DFT results

Formula & Case & Method & Phononic part of the thermal conductivity [W/m-K] & Lattice thermal conductivity κ_pure of isotopically pure material [W/m-K] & Lattice thermal conductivity of a polycrystal with 100 nm grains [W/m-K] & Lattice thermal diffusivity [mm²/s] & Constant-volume heat capacity [MJ/(m³ K)] & Specific-heat-weighted anharmonic phonon linewidth in percent of frequency \\
\hline
cochromite (CoCr2O4) & 300 K & r²SCAN+U & 54 & 54 & 21 & 19 & 2.88 & 0.44 \\